Computed values

| compound | space group | functional | result |
|---|---|---|---|
| Se5 Sn1 Te3 W3 | Pm | PBE+D3(BJ) | cell volume V (Z = 1) 279.1 Å³ |
| NiAs-type TiS | - | mBEEF | volume of the unit cell (Z = 2) 58.99 Å³ |
| Cu2 Nb3 | I4/mmm | hybrid DFT (HSE06) | conventional cell volume (Z = 2) 156.9 Å³ |
| K2LiLuCl6 | R-3m | DFT (LDA) | unit-cell volume (hexagonal axes) 1444 Å³; number of atoms in the cell 60; volume per atom 24.06 Å³ |
| RhPb2 | Fm-3m | LAK | unit cell volume 314.7 Å³; number of atoms in the cell 12 |
| AgCuIn2Te4 | I-42m | DFT-PBEsol | unit-cell volume 499.9 Å³; number of atoms in the cell 16 |
| 2H-SiC | P6₃mc | WC | cell volume (Z = 2) 41.60 Å³ |
| Au3 K2 O8 Si4 | Pmmm | DFT (r2SCAN) | cell volume 657.2 Å³; number of formula units Z 2; volume per atom 19.33 Å³ |
| Mo9 Ni7 P6 | P1̄ | DFT (r2SCAN) | volume of the unit cell (22 atoms) 276.1 Å³ |
| Ga1 Gd1 Hg1 | P6₃/mmc | DFT-PBEsol | unit cell volume (6 atoms) 131.4 Å³ |
| Al1 As1 | - | MS2 | cell volume (8 atoms) 183.7 Å³; volume per atom 22.96 Å³ |
| C1 Ge1 Si2 | Pmm2 | optPBE-vdW | cell volume V (Z = 1) 64.04 Å³ |
| Cl1 H4 K5 | R3̄m | DFT-PBEsol | volume of the unit cell (hexagonal axes) 715.6 Å³; number of formula units Z 3 |
| Mo1 S9 Te2 | Cmmm | PET-MAD-S 1.6 (machine-learned potential) | volume of the unit cell (24 atoms) 671.2 Å³ |
| Pr2NiAs2 | P63/mmc | DFT-PBE | cell volume (10 atoms) 232.5 Å³ |
| InAlSb2 | P-4m2 | DFT-PBE | volume of the conventional unit cell 131.7 Å³; number of formula units Z 1; volume per atom 32.94 Å³ |
| Ta2SC | P63/mmc | PET-MAD-S 1.6 (machine-learned potential) | unit cell volume 109.3 Å³; number of atoms in the cell 8 |
| Nb5 P1 | Cmmm | DFT (r2SCAN) | volume of the conventional unit cell 202.8 Å³; number of formula units Z 2 |
| Al2 Co1 | Cmmm | DFT (r2SCAN) | volume of the unit cell (12 atoms) 149.6 Å³ |
| Pt2 Sc3 | P3̄m1 | r2SCAN+rVV10 | cell volume (5 atoms) 100.5 Å³ |
| Be6 Cu1 Ge1 S14 Zn6 | R3 | r2SCANh | conventional cell volume (hexagonal axes) 2930 Å³; number of atoms in the cell 168 |
| Si8 Ta1 Zr7 | Cm | DFT-PBEsol | volume of the unit cell (Z = 2) 542.9 Å³ |
| In1 N3 Sn1 Zn1 | Cc | DFT (r2SCAN) | unit cell volume (Z = 4) 340.1 Å³; volume per atom 14.17 Å³ |
| Ba1 Si1 Zn3 | P4/nmm | r2SCAN+rVV10 | cell volume (10 atoms) 208.9 Å³; volume per atom 20.89 Å³ |